First-principles data

Calculations on AlGaMn4 [No. 2] with DFT (r2SCAN) yield a percent a-axis strain at 1% volumetric strain of 0.28, a percent change in lattice parameter b per 1% change in volume of 0.35 and a % change in c per 1% change in cell volume of 0.37. With r²SCAN+rVV10, we obtain for K4Ru2OCl10 [I4/mmm] a percent a-axis strain at 1% volumetric strain of 0.39 and a % change in c per 1% change in cell volume of 0.22. Calculations on B8 AlP with DFT (r2SCAN) yield a percent a-axis strain at 1% volumetric strain of 0.34 and a % change in c per 1% change in cell volume of 0.32. With DFT (r2SCAN), we obtain for B2Cr3 [No. 127] a percent a-axis strain at 1% volumetric strain of 0.34 and a % change in c per 1% change in cell volume of 0.31. With DFT (r2SCAN), we obtain for fresnoite (Ba2O8Si2Ti) a percent a-axis strain at 1% volumetric strain of 0.17 and a % change in c per 1% change in cell volume of 0.65. With DFT (r2SCAN), we obtain for GeNi2Si [No. 26] a percent a-axis strain at 1% volumetric strain of 0.30, a percent change in lattice parameter b per 1% change in volume of 0.43 and a % change in c per 1% change in cell volume of 0.26. Calculations on GaIn7O12 [No. 15] with DFT (r2SCAN) yield a percent a-axis strain at 1% volumetric strain of 0.32, a percent change in lattice parameter b per 1% change in volume of 0.33 and a % change in c per 1% change in cell volume of 0.34. Calculations on FeSiTa [No. 62] with DFT (r2SCAN) yield a percent a-axis strain at 1% volumetric strain of 0.29, a percent change in lattice parameter b per 1% change in volume of 0.30 and a % change in c per 1% change in cell volume of 0.41. With r²SCAN+U, we obtain for Ba3MoNb2O9 [No. 164] a percent a-axis strain at 1% volumetric strain of 0.34 and a % change in c per 1% change in cell volume of 0.33. Calculations on rynersonite (CaO6Ta2) with DFT (r2SCAN) yield a percent a-axis strain at 1% volumetric strain of 0.30, a percent change in lattice parameter b per 1% change in volume of 0.27 and a % change in c per 1% change in cell volume of 0.43. Calculations on HgCdSeS [R3m] with r²SCAN+rVV10 yield a percent a-axis strain at 1% volumetric strain of 0.34 and a % change in c per 1% change in cell volume of 0.33. With DFT (r2SCAN), we obtain for BaRh2P2 [I4/mmm] a percent a-axis strain at 1% volumetric strain of 0.25 and a % change in c per 1% change in cell volume of 0.49. With DFT (r2SCAN), we obtain for X2-O5Sc2Si a percent a-axis strain at 1% volumetric strain of 0.10, a percent change in lattice parameter b per 1% change in volume of 0.28 and a % change in c per 1% change in cell volume of 0.51. With DFT (r2SCAN), we obtain for Ba2O8Sn3 [No. 12] a percent a-axis strain at 1% volumetric strain of 0.50, a percent change in lattice parameter b per 1% change in volume of 0.30 and a % change in c per 1% change in cell volume of 0.22. Calculations on Ag2HgGeO4 [Fmm2] with DFT (r2SCAN) yield a percent a-axis strain at 1% volumetric strain of 0.75, a percent change in lattice parameter b per 1% change in volume of 0.21 and a % change in c per 1% change in cell volume of 0.03. With DFT (r2SCAN), we obtain for RuSiTm [No. 62] a percent a-axis strain at 1% volumetric strain of 0.35, a percent change in lattice parameter b per 1% change in volume of 0.27 and a % change in c per 1% change in cell volume of 0.38.